DFT results

With rVV10, we obtain for SnTaZrS6 (P3m1) (at 3 GPa) a wavenumber of the lowest-lying optical phonon at the Brillouin zone centre (negative if imaginary) of 32.41 cm⁻¹.
With r2SCAN+D3(BJ)-ATM, we obtain for BaTiAs2O8 (C2/m) a wavenumber of the lowest-lying optical phonon at the Brillouin zone centre (negative if imaginary) of 55.80 cm⁻¹, an average high-frequency dielectric constant of 3.540 and a mean long-wavelength refractive index of 1.881.
With GGA-PBEsol, we obtain for wolframite-type InVO4 (P2/c) (+3% biaxial strain in the (001) plane) a wavenumber of the lowest-lying optical phonon at the Brillouin zone centre (negative if imaginary) of 81.96 cm⁻¹, an average high-frequency dielectric constant of 6.844 and a mean long-wavelength refractive index of 2.616.
Calculations on SnPd2Ca (R-3m) (+1.5% uniaxial strain along [1-100]) with HSE yield a wavenumber of the lowest-lying optical phonon at the Brillouin zone centre (negative if imaginary) of 81.35 cm⁻¹.
With GGA-PBEsol, we obtain for ZrSnSe2Te2 (C2/m) a wavenumber of the lowest-lying optical phonon at the Brillouin zone centre (negative if imaginary) of 27.09 cm⁻¹.
Calculations on α-boron (R-3m) with HSE yield a wavenumber of the lowest-lying optical phonon at the Brillouin zone centre (negative if imaginary) of 503.3 cm⁻¹.
Calculations on CdI2-type tin(IV) selenide with LDA yield a wavenumber of the lowest-lying optical phonon at the Brillouin zone centre (negative if imaginary) of 129.4 cm⁻¹.
Calculations on ordered W0.5Mo0.5Rh (P4/mmm) with GGA-PBEsol yield a wavenumber of the lowest-lying optical phonon at the Brillouin zone centre (negative if imaginary) of 127.2 cm⁻¹, a phonon-limited in-plane resistivity ρab at 300 K of 6.686 uOhm cm, a c-axis ρe-ph at 300 K of 7.191 uOhm cm, a total EPC strength λ of 0.336 and an average distance an electron travels between collisions at 300 K of 13.15 nm.
Calculations on AlSnRbF6 (P1) (on the lattice of CsSnAlF6) with r²SCAN (remark: doubtful) yield a wavenumber of the lowest-lying optical phonon at the Brillouin zone centre (negative if imaginary) of 21.30 cm⁻¹, an average high-frequency dielectric constant of 2.211 and a mean long-wavelength refractive index of 1.487.
With GGA-PBEsol, we obtain for MoMg2N3 (C2/c) a wavenumber of the lowest-lying optical phonon at the Brillouin zone centre (negative if imaginary) of -123.8 cm⁻¹.
Calculations on Cu2Ba2STeSe (Cm) (+2% biaxial strain in the (001) plane) with r²SCAN yield a wavenumber of the lowest-lying optical phonon at the Brillouin zone centre (negative if imaginary) of 28.77 cm⁻¹.
Calculations on InScY2N4 (Cmmm) (-3% uniaxial strain along [010]) with GGA-PBEsol (remark: doubtful: two programs disagree under PBEsol) yield a wavenumber of the lowest-lying optical phonon at the Brillouin zone centre (negative if imaginary) of 37.42 cm⁻¹.
With r²SCAN, we obtain for Sn4S5 (I4/m) (+2.4% biaxial strain in the (110) plane) a wavenumber of the lowest-lying optical phonon at the Brillouin zone centre (negative if imaginary) of -62.81 cm⁻¹.
Calculations on HgCd3STe3 (P3m1) (-0.5% uniaxial strain along [11-20]) with GGA-PBEsol yield a wavenumber of the lowest-lying optical phonon at the Brillouin zone centre (negative if imaginary) of 19.69 cm⁻¹.
Calculations on CaMg2Rh (Pnma) with PET-MAD-S 1.6 (machine-learned potential) yield a wavenumber of the lowest-lying optical phonon at the Brillouin zone centre (negative if imaginary) of 75.04 cm⁻¹.
Calculations on CuGa3As2Te2 (P-4m2) (+0.5% biaxial strain in the (110) plane) with r²SCAN yield a wavenumber of the lowest-lying optical phonon at the Brillouin zone centre (negative if imaginary) of 50.34 cm⁻¹.
With MACE-MPA-0 (machine-learned potential), we obtain for BaRh2Sn (R-3m) a wavenumber of the lowest-lying optical phonon at the Brillouin zone centre (negative if imaginary) of 38.23 cm⁻¹.
Calculations on AgWTaTi (P4mm) with MACE-MPA-0 (machine-learned potential) yield a wavenumber of the lowest-lying optical phonon at the Brillouin zone centre (negative if imaginary) of 101.5 cm⁻¹.
Calculations on Ti2Ba3O7 (I4/mmm) with r2SCAN+D3(BJ)-ATM yield a wavenumber of the lowest-lying optical phonon at the Brillouin zone centre (negative if imaginary) of -148.7 cm⁻¹, an average high-frequency dielectric constant of 5.156 and a mean long-wavelength refractive index of 2.271.
With r²SCAN, we obtain for PbIn2BaCl6 (R3) (on the lattice of SrIn2PbCl6) a wavenumber of the lowest-lying optical phonon at the Brillouin zone centre (negative if imaginary) of 30.91 cm⁻¹.
With GGA-PBEsol, we obtain for In3AuAs2Te2 (P-4m2) a wavenumber of the lowest-lying optical phonon at the Brillouin zone centre (negative if imaginary) of 19.42 cm⁻¹.
With PET-OMat-S (machine-learned potential), we obtain for Al3GaP3Sb (Cm) (at 1 GPa) a wavenumber of the lowest-lying optical phonon at the Brillouin zone centre (negative if imaginary) of 58.14 cm⁻¹.
With HSE12, we obtain for Al4SrBaS4Se4 (C222) (at 4 GPa) a wavenumber of the lowest-lying optical phonon at the Brillouin zone centre (negative if imaginary) of 33.25 cm⁻¹.
With GGA-PBEsol, we obtain for lithia (P42/mnm) (-0.75% uniaxial strain along [100]) a wavenumber of the lowest-lying optical phonon at the Brillouin zone centre (negative if imaginary) of 150.2 cm⁻¹, a mean κ_lat (T = 300 K) of 18.78 W m-1 K-1, a phonon thermal conductivity κph in the plane normal to c at 300 K of 15.20 W m-1 K-1, a c-axis phonon thermal conductivity κph at T = 300 K of 25.93 W m-1 K-1 and a lattice thermal conductivity (κxx + κyy + κzz)/3 at 300 K with one isotope per element of 19.36 W m-1 K-1.
Calculations on B4PAsSb2 (R3m) with GGA-PBEsol yield a wavenumber of the lowest-lying optical phonon at the Brillouin zone centre (negative if imaginary) of 78.93 cm⁻¹.
With PET-MAD-S 1.6 (machine-learned potential), we obtain for Cu8Ru (I4/mmm) a wavenumber of the lowest-lying optical phonon at the Brillouin zone centre (negative if imaginary) of 132.7 cm⁻¹.
With r²SCAN, we obtain for BaBO3 (P1) (at 1.5 GPa) a wavenumber of the lowest-lying optical phonon at the Brillouin zone centre (negative if imaginary) of 49.20 cm⁻¹, an average high-frequency dielectric constant of 2.890 and a mean long-wavelength refractive index of 1.700.
With GGA-PBEsol, we obtain for PdNb5 (Cmmm) a wavenumber of the lowest-lying optical phonon at the Brillouin zone centre (negative if imaginary) of 112.4 cm⁻¹.
With r²SCAN, we obtain for Ba2RuGaO6 (Fm-3m) (remark: not the ground state) a wavenumber of the lowest-lying optical phonon at the Brillouin zone centre (negative if imaginary) of 134.2 cm⁻¹.
Calculations on CuAg (R-3m) with GGA-PBEsol yield a wavenumber of the lowest-lying optical phonon at the Brillouin zone centre (negative if imaginary) of 101.3 cm⁻¹, a phonon-limited in-plane resistivity ρab at 300 K of 2.407 uOhm cm, a c-axis ρe-ph at 300 K of 2.721 uOhm cm, a total EPC strength λ of 0.177 and an average distance an electron travels between collisions at 300 K of 31.76 nm.
Calculations on ZrSiC2 (P3m1) with PET-OMat-S+D3(BJ) (machine-learned potential) yield a wavenumber of the lowest-lying optical phonon at the Brillouin zone centre (negative if imaginary) of 146.4 cm⁻¹.
With GGA-PBEsol, we obtain for AlInSc2N4 (R-3m) (-1.5% biaxial strain in the (0001) plane) a wavenumber of the lowest-lying optical phonon at the Brillouin zone centre (negative if imaginary) of 120.8 cm⁻¹, a mean κ_lat (T = 300 K) of 12.06 W m-1 K-1, a phonon thermal conductivity κph in the plane normal to c at 300 K of 14.41 W m-1 K-1, a c-axis phonon thermal conductivity κph at T = 300 K of 7.363 W m-1 K-1 and a lattice thermal conductivity (κxx + κyy + κzz)/3 at 300 K with one isotope per element of 12.07 W m-1 K-1.